Task: estimate the HSE06+D3 result for cubic double perovskite barium magnesium tungstate.
Answer: cell volume (Z = 4) 515.6 Å³ and volume per atom 12.89 Å³

Task: estimate the SevenNet-0 (machine-learned potential) result for Ni2Al [#227].
Answer: cell volume 295.8 Å³, number of atoms in the cell 24 and volume per atom 12.32 Å³

Task: estimate the DFT-r2SCAN result for PbTi(BO3)2 [#148].
Answer: cell volume (hexagonal axes, Z = 3) 342.3 Å³ and volume per atom 11.41 Å³

Task: estimate the DFT-r2SCAN result for titanite-type CaAlTaO5.
Answer: cell volume 402.9 Å³ and number of formula units Z 4

Q: What does DFT-r2SCAN give for TaVWRe [F-43m]?
A: The cell volume is 245.3 Å³ and the number of formula units Z is 4.

Q: What does r2SCAN+rVV10 give for Ta4Bi [I4/mmm]?
A: The cell volume is 419.6 Å³ and the number of atoms in the cell is 20.

Q: What does DFT-r2SCAN give for SnGe2O6 [#162]?
A: The cell volume is 91.00 Å³ and the number of formula units Z is 1.

Q: What does DFT-PBE give for CaHgGeSe3 [#174]?
A: The cell volume is 195.4 Å³, the number of atoms in the cell is 6 and the volume per atom is 32.57 Å³.

Q: What does DFT-PBEsol give for ordered YRe2Si0.5Ge0.5C [#38]?
A: The cell volume (20 atoms) is 310.5 Å³.

Task: estimate the DFT-HSE06 result for Ga4AsBi3 [#215].
Answer: cell volume 236.6 Å³ and number of atoms in the cell 8

Task: estimate the DFT (LDA) result for SrAgBr6 [#2].
Answer: cell volume 236.2 Å³ and number of formula units Z 1

Task: estimate the DFT (LDA) result for Ag2SnSTe2 [#156].
Answer: cell volume (Z = 1) 137.4 Å³ and volume per atom 22.90 Å³

Task: estimate the DFT-HSE06 result for Cu2CdSiTe4 [#82].
Answer: cell volume (Z = 2) 454.6 Å³ and volume per atom 28.41 Å³

Q: What does DFT-r2SCAN give for barium iron niobate [#123]?
A: The cell volume is 134.2 Å³ and the number of formula units Z is 1.

Task: estimate the MEAM (force field) result for triiron aluminide [#225].
Answer: cell volume 190.9 Å³ and number of atoms in the cell 16

Task: estimate the DFT-PBE result for RbAuO2 [#63].
Answer: cell volume 369.4 Å³, number of formula units Z 4 and volume per atom 23.09 Å³

Task: estimate the r2SCAN+rVV10 result for TaSnS2Se2 [P-3m1].
Answer: cell volume (6 atoms) 135.8 Å³

Task: estimate the RPBE result for Cu2HgSnS4 [I-4].
Answer: cell volume (Z = 2) 372.7 Å³

Q: What does DFT (LDA) give for Ni2NbSn [Fm-3m]?
A: The cell volume (Z = 4) is 223.0 Å³ and the volume per atom is 13.94 Å³.

Q: What does DFT-r2SCAN give for Ti3NbGaGe7 [#5]?
A: The cell volume (Z = 2) is 382.3 Å³.

Task: estimate the PET-MAD-S 1.6 (machine-learned potential) result for Cd8SeS3Te4 [#156].
Answer: cell volume 488.1 Å³, number of formula units Z 1 and volume per atom 30.50 Å³

Task: estimate the SevenNet-0 (machine-learned potential) result for Cd2SiGeP4 [#82].
Answer: cell volume 359.4 Å³ and number of formula units Z 2

Task: estimate the DFT-r2SCAN result for YHfIrO6 [#163].
Answer: cell volume 233.5 Å³ and number of atoms in the cell 18

Task: estimate the DFT-PBEsol result for Rb2TeCl4I2 [#87].
Answer: cell volume (18 atoms) 629.5 Å³

Task: estimate the DFT-r2SCAN result for ScHfNb2C4 [#166].
Answer: cell volume (hexagonal axes) 283.2 Å³ and number of formula units Z 3

Q: What does DFT-r2SCAN give for Th2N2Se [#164]?
A: The cell volume is 101.7 Å³ and the number of formula units Z is 1.

Q: What does DFT-PBE give for AuBiAsCl [#160]?
A: The cell volume (hexagonal axes, 12 atoms) is 334.8 Å³ and the volume per atom is 27.90 Å³.

Q: What does PET-OMat-S (machine-learned potential) give for Cd6GaBi [#166]?
A: The cell volume (hexagonal axes) is 602.0 Å³ and the number of formula units Z is 3.

Task: estimate the DFT-PBEsol result for Ta5Pb [#65].
Answer: cell volume (Z = 2) 221.1 Å³

Task: estimate the DFT-r2SCAN result for W2MoO9 [#164].
Answer: cell volume 164.1 Å³, number of formula units Z 1 and volume per atom 13.68 Å³

Q: What does rev-vdW-DF2 give for VPt2Se6 [#164]?
A: The cell volume (9 atoms) is 187.4 Å³.

Q: What does MACE-MPA-0 (machine-learned potential) give for Sn3AuN [Pm-3m]?
A: The cell volume (5 atoms) is 102.2 Å³.